Computed values

| Compound | Space group | Case | Functional | Remark | Midgap formation energy [eV] |
|---|---|---|---|---|---|
| CuAu-ordered InGaP2 | P-4m2 | Cr on Ga's site, in the growth that favours it most | r2SCAN with HSE06 band edges | - | 1.26 |
| Cu2BeSiS4 | I-42m | Si on Be's site, in the growth that favours it most | r2SCAN with HSE06 band edges | further charges may be stable | 2.52 |
| double perovskite MoCaSr2O6 | - | Sr on the Ca site (SrCa), in the growth environment that most promotes this defect | r2SCAN with HSE06 band edges | further charges may be stable | 0.34 |
| LuAG (lutetium aluminum garnet) | - | substitutional F impurity at the O site (FO), in the growth environment that most promotes this defect | r2SCAN with HSE06 band edges | further charges may be stable | -0.56 |
| α-germanium | - | Be substitutional (BeGe), in the growth environment that most promotes this defect | r2SCAN with HSE06 band edges | further charges may be stable | 0.54 |
| orthorhombic perovskite GaYO3 | - | substitutional N impurity at the O site (NO), position 8d, fractional coordinates 0.2, 0.55, 0.7, growth limit with the lowest E_form for this defect | r2SCAN with HSE06 band edges | - | 2.25 |
| chalcopyrite zinc germanium arsenide | - | substitutional O impurity at the As site (OAs), in the growth environment that most promotes this defect | r2SCAN with HSE06 band edges | - | 1.82 |
| tetragonal CdMgGe2As4 | I-4 | substitutional Al impurity at the Mg site (AlMg), in the growth environment that most promotes this defect | r2SCAN+rVV10 with HSE06 band edges | further charges may be stable | 0.36 |
| tetragonal platinum monosulfide | P42/mmc | substitutional Se impurity at the S site (SeS), in the growth environment that most promotes this defect | r2SCAN with HSE06 band edges | - | 0.21 |
| monoclinic rubidium tungstate | C2/m | H in an interstitial position (H_i), in the growth environment that most promotes this defect | r2SCAN with HSE06 band edges | - | 0.96 |
| monoclinic lithium azide | C2/m | H in an interstitial position (H_i), in the growth environment that most promotes this defect | r2SCAN with HSE06 band edges | - | 1.97 |
| orthorhombic SnAg2SeS2 | Cmc21 | substitutional N impurity at the S site (NS), in the growth environment that most promotes this defect | r2SCAN+rVV10 with HSE06 band edges | - | 3.57 |